DFT results

| Formula | Space group | Functional | Result |
|---|---|---|---|
| ScPt2In | Cmcm | r²SCAN | mean Bader atomic volume of scandium 10.1 Å³; mean Bader atomic volume of platinum 23.3 Å³; mean Bader atomic volume of indium 17.8 Å³ |
| IrCuGa4 | I4_1/amd | r²SCAN | mean Bader atomic volume of iridium 23.2 Å³; mean Bader atomic volume of copper 15.3 Å³; mean Bader atomic volume of gallium 15.1 Å³ |
| FrF3 | P2_12_12_1 | r²SCAN | mean Bader atomic volume of francium 40.4 Å³; mean Bader atomic volume of fluorine 15.9 Å³ |
| Ti2W3Si4 | P21/c | r²SCAN | mean Bader atomic volume of titanium 10.6 Å³; mean Bader atomic volume of tungsten 16.3 Å³; mean Bader atomic volume of silicon 15.5 Å³ |
| C22H10O4 | P-1 | r2SCAN+rVV10 | mean Bader atomic volume of carbon 9.7 Å³; mean Bader atomic volume of hydrogen 6.3 Å³; mean Bader atomic volume of oxygen 17.5 Å³ |
| C15H11N5O | P-1 | r2SCAN+rVV10 | mean Bader atomic volume of carbon 10.3 Å³; mean Bader atomic volume of hydrogen 6.1 Å³; mean Bader atomic volume of oxygen 12.8 Å³; mean Bader atomic volume of nitrogen 14.0 Å³ |
| Mg5Pd4Ag | P4/mmm | r²SCAN | mean Bader atomic volume of magnesium 5.7 Å³; mean Bader atomic volume of palladium 26.5 Å³; mean Bader atomic volume of silver 27.6 Å³ |
| Sr2AuGaN | P21/m | r²SCAN | mean Bader atomic volume of strontium 19.8 Å³; mean Bader atomic volume of gold 38.4 Å³; mean Bader atomic volume of gallium 20.1 Å³; mean Bader atomic volume of nitrogen 19.8 Å³ |
| CaGa2 | P6_3/mmc | r²SCAN | mean Bader atomic volume of calcium 13.9 Å³; mean Bader atomic volume of gallium 24.6 Å³ |
| ScAl(BO3)2 | R-3 | r²SCAN | mean Bader atomic volume of scandium 8.4 Å³; mean Bader atomic volume of aluminum 3.2 Å³; mean Bader atomic volume of boron 1.4 Å³; mean Bader atomic volume of oxygen 12.5 Å³ |
| C6H3N5O6 | Pca21 | r2SCAN+rVV10 | mean Bader atomic volume of carbon 9.3 Å³; mean Bader atomic volume of hydrogen 5.3 Å³; mean Bader atomic volume of oxygen 15.8 Å³; mean Bader atomic volume of nitrogen 7.9 Å³ |
| MnCoZn | P3m1 | r²SCAN | mean Bader atomic volume of manganese 12.0 Å³; mean Bader atomic volume of cobalt 13.3 Å³; mean Bader atomic volume of zinc 12.8 Å³ |
| Sc4Si2N | I4/mmm | r²SCAN | mean Bader atomic volume of scandium 11.4 Å³; mean Bader atomic volume of silicon 33.9 Å³; mean Bader atomic volume of nitrogen 13.1 Å³ |
| Mg3Ag | P6_3cm | r²SCAN | mean Bader atomic volume of magnesium 9.0 Å³; mean Bader atomic volume of silver 55.6 Å³ |
| lanthanum monogermanide | Cmcm | r²SCAN | mean Bader atomic volume of lanthanum 25.8 Å³; mean Bader atomic volume of germanium 28.3 Å³ |
| CoMo2S4 | C2/c | r²SCAN | mean Bader atomic volume of cobalt 10.3 Å³; mean Bader atomic volume of molybdenum 12.6 Å³; mean Bader atomic volume of sulfur 19.2 Å³ |